Within r2SCAN+U, Y3UO7 [No. 63] is found to have an oxygen 2p occupation number per atom of 4.8 and a normalized first moment of the occupied O 2p projected density of states about the VBM of -3.10 eV.